Formula & Space group & Case & Theory & Remark & Result \\
\hline
NiIr$_{3}$La$_{2}$P$_{4}$ & P$\bar{4}$m2 & strained +3.6% in shear between [110] and [001] & BLYP & doubtful: the cells may differ in a second way, such as a distortion that only some of them made, so their differences needn't come from the stated change & DOS within ~0.2 eV of E$_{F}$ 0.583 states/eV per atom \\
NiCo$_{2}$Fe$_{5}$ & Cmm2 & uniaxial strain ε = -2% along [100] & PBEsol & - & DOS within ~0.2 eV of E$_{F}$ 1.144 states/eV per atom; spin polarisation near the Fermi level -32.11 %; largest single-site spin moment (m$_{max}$) 2.398 Bohr magnetons; E(ε) − E(0) 1.449 meV per atom; σ$_{uniaxial}$ (tensile > 0) -2.170 GPa \\
PtNiY$_{2}$C & P4/mmm & - & r2SCAN & - & DOS within ~0.2 eV of E$_{F}$ 0.435 states/eV per atom; ħω_p (directional average) 4.249 eV; unscreened plasma energy in the basal plane 3.622 eV; bare c-axis plasma frequency ω$_{p}$,c 5.284 eV; directionally averaged resistivity–mean free path product 14.29 10⁻¹⁶ Ω m²; basal-plane resistivity scaling figure of merit (ρ$_{0λ}$) 20.61 10⁻¹⁶ Ω m² \\
BiZnCaSb & I4/mmm & under biaxial strain of -0.5% in the (100) plane & r2SCAN & - & DOS within ~0.2 eV of E$_{F}$ 0.123 states/eV per atom; E(ε) − E(0) 0.291 meV per atom; mean in-plane stress (negative in compression) -0.343 GPa \\
omega-Ti & - & uniaxial strain ε = +2.4% along [1$\bar{1}$00] & HSE06 & doubtful: the average over energy may be far from the value at the Fermi level itself, and can even change the other way & DOS within ~0.2 eV of E$_{F}$ 0.397 states/eV per atom \\
GaIrLaN & P4/nmm & fixed LaPtGaN cell & r2SCAN & - & DOS within ~0.2 eV of E$_{F}$ 0.350 states/eV per atom \\
B31 NiSi & - & - & AM05 & - & DOS within ~0.2 eV of E$_{F}$ 0.263 states/eV per atom \\
Al$_{5}$Pt$_{2}$Nb & I4/mmm & - & revTPSS & - & DOS within ~0.2 eV of E$_{F}$ 0.409 states/eV per atom \\
Pd$_{3}$Hf (0001) & R$\bar{3}$m & slab thickness = 18.3 Å & TM & - & DOS within ~0.2 eV of E$_{F}$ 0.153 states/eV per atom \\
CaYCu2Ge2 & P-3m1 & - & WC & - & DOS within ~0.2 eV of E$_{F}$ 0.511 states/eV per atom \\
MoW$_{2}$Ta (010) & Immm & slab thickness = 8.9 Å & r2SCAN & - & DOS within ~0.2 eV of E$_{F}$ 0.629 states/eV per atom \\
Cu$_{4}$Pd$_{5}$ & I4/mmm & under biaxial strain of +2% in the (100) plane & HSE12s & - & DOS within ~0.2 eV of E$_{F}$ 0.301 states/eV per atom; E(ε) − E(0) 7.391 meV per atom; mean in-plane stress (negative in compression) 4.194 GPa \\
tetragonal CsO2 & I4/mmm & -1.2% biaxial strain in the (001) plane & WC & doubtful: the average over energy may be far from the value at the Fermi level itself, and can even change the other way & DOS within ~0.2 eV of E$_{F}$ 2.261 states/eV per atom \\
SnGe$_{6}$C & P3m1 & uniaxial strain ε = +0.75% along [0001] & r2SCAN & - & DOS within ~0.2 eV of E$_{F}$ 0.161 states/eV per atom; E(ε) − E(0) 0.672 meV per atom; σ$_{uniaxial}$ (tensile > 0) 1.294 GPa \\
SnZr$_{2}$ & I4/mmm & - & PBEsol+SOC & - & DOS within ~0.2 eV of E$_{F}$ 0.812 states/eV per atom \\
beta-Ni$_{4}$Mo & - & under biaxial strain of -1.5% in the (001) plane & PBEsol & - & DOS within ~0.2 eV of E$_{F}$ 1.059 states/eV per atom; E(ε) − E(0) 4.966 meV per atom; mean in-plane stress (negative in compression) -4.676 GPa \\